At the SCAN+rVV10 level, AuCd2GaTe4 (I-42m) shows a conventional cell volume (Z = 2) of 504.5 Å³.

According to r2SCAN+D3(BJ), Ba3CaTa2O9 (P-3m1, #164) has a conventional cell volume (Z = 1) of 218.5 Å³.

According to PBEsol, L10 MnPd has a conventional cell volume (Z = 1) of 27.97 Å³ and a volume per atom of 13.99 Å³.

According to PBEsol, AgCu3Se2 (C2/m, #12) has a conventional cell volume of 401.6 Å³ and a number of formula units Z of 4.

According to r2SCAN, CsPbI2Br perovskite (P4/mmm, #123) has a conventional cell volume (5 atoms) of 240.2 Å³ and a volume per atom of 48.03 Å³.

At the PBE level, CSi3 (R3m) shows a conventional cell volume (hexagonal axes) of 178.7 Å³ and a number of atoms in the cell of 12.

At the r2SCAN level, Sc2Ti2BiSb (Cmmm, #65) shows a conventional cell volume (Z = 4) of 516.4 Å³ and a volume per atom of 21.52 Å³.

At the PET-OMat-S (machine-learned potential) level, Ag2As2S3Se3 (Cm, #8) shows a conventional cell volume of 513.4 Å³ and a number of atoms in the cell of 20.

At the r2SCAN+rVV10 level, Cs2TcBr6 (Fm-3m, #225) shows a conventional cell volume of 1200 Å³, a number of formula units Z of 4 and a volume per atom of 33.34 Å³.

According to r2SCAN, ScNiRu (Imma, #74) has a conventional cell volume (12 atoms) of 177.6 Å³ and a volume per atom of 14.80 Å³.

At the r2SCAN level, SrLa3Mn4Sn4 (Pm) shows a conventional cell volume (Z = 1) of 316.4 Å³.

At the r2SCAN level, MoFe4Sb4 (I4/m, #87) shows a conventional cell volume (Z = 2) of 350.6 Å³ and a volume per atom of 19.48 Å³.

At the r2SCAN+D4 level, Ca5N2SeS (Cm, #8) shows a conventional cell volume of 379.1 Å³, a number of formula units Z of 2 and a volume per atom of 21.06 Å³.

According to SevenNet-l3i5 (machine-learned potential), La3Mg4Y (P4/mmm, #123) has a conventional cell volume (Z = 1) of 242.0 Å³.

At the r2SCAN+rVV10 level, GaAl2Bi3 (Imm2, #44) shows a conventional cell volume (Z = 2) of 381.0 Å³.

At the MACE-MPA-0 (machine-learned potential) level, Hf3ZrN4 (P4/mmm) shows a conventional cell volume of 94.40 Å³ and a number of formula units Z of 1.